DFT results

ZnTaNbO6 (space group P21212)
functional: HSE06
volume of the unit cell (36 atoms): 410.4 Å³

gamma-TiAl (space group P4/mmm, tetragonal)
functional: PET-OMAD-S (machine-learned potential)
cell volume V (2 atoms): 31.55 Å³

Na6H2ClF3 (space group Cm, monoclinic)
functional: HSE06
volume of the unit cell (Z = 2): 352.5 Å³

RuGe (space group Pm-3m, cubic)
functional: LDA
cell volume (Z = 1): 26.54 Å³

Ti2Au6Al (space group P42/mnm, tetragonal)
functional: r2SCAN
unit cell volume (Z = 2): 301.5 Å³
volume per atom: 16.75 Å³

Y2WMoSn2C (space group Cm)
functional: r2SCAN
volume of the conventional unit cell (14 atoms): 285.3 Å³
volume per atom: 20.38 Å³

K3SbTe4 (space group I-43m)
functional: LDA
conventional cell volume: 547.3 Å³
number of formula units Z: 2

D03 Fe3Be (space group Fm-3m)
functional: r2SCAN
cell volume: 173.9 Å³
number of formula units Z: 4
volume per atom: 10.87 Å³

NbW3Se7Te (space group P3m1)
functional: rVV10
cell volume V: 268.0 Å³
number of atoms in the cell: 12
volume per atom: 22.34 Å³

LiZnAsO4 (space group I-4, tetragonal)
functional: PBE
unit cell volume (14 atoms): 188.6 Å³

monoclinic Pr2SiO4Te
functional: r2SCAN
volume of the conventional unit cell: 568.3 Å³
number of atoms in the cell: 32
volume per atom: 17.76 Å³

GdCu2I5 (space group C2, monoclinic)
functional: r2SCAN
volume of the conventional unit cell: 1139 Å³
number of atoms in the cell: 32

Pd5Pt3Se8 (space group P1, triclinic)
functional: PET-OMat-S (machine-learned potential)
unit cell volume: 326.5 Å³
number of atoms in the cell: 16

Ca2MgIr3 (space group P63/mmc, hexagonal)
functional: r2SCAN
cell volume: 221.9 Å³
number of formula units Z: 2
volume per atom: 18.49 Å³

TlIH6 (space group R-3m, rhombohedral)
functional: r2SCAN
unit cell volume (hexagonal axes): 300.2 Å³
number of formula units Z: 3

Al2O(P2O7) (space group Imm2, orthorhombic)
functional: r2SCAN
cell volume V (Z = 2): 464.2 Å³

MnPtGa (space group P-6m2, hexagonal)
functional: r2SCAN
unit cell volume (Z = 1): 45.78 Å³

cotunnite-type ThS2
functional: r²SCAN-L
unit-cell volume: 270.7 Å³
number of formula units Z: 4

MgCd2ZnSe4 (space group R3m, rhombohedral)
functional: LDA
remark: doubtful: the cell isn't fully relaxed
unit cell volume (hexagonal axes, 24 atoms): 615.3 Å³

Sr5PbTe6 (space group P-31m, trigonal)
functional: HSE06
unit cell volume (Z = 1): 451.1 Å³
volume per atom: 37.59 Å³

Zr2Ga3Al3 (space group P-4m2, tetragonal)
functional: LDA
cell volume V: 130.7 Å³
number of formula units Z: 1
volume per atom: 16.34 Å³

Cd4MgHgBe2Te8 (space group Imm2, orthorhombic)
functional: HSE06
volume of the conventional unit cell: 1009 Å³
number of formula units Z: 2

MAX-phase Ti2CGe
functional: PET-MAD-S 1.6 (machine-learned potential)
cell volume V: 106.4 Å³
number of formula units Z: 2

ZrCl (space group P-3m1, trigonal)
functional: r²SCAN+rVV10
cell volume: 88.48 Å³
number of formula units Z: 2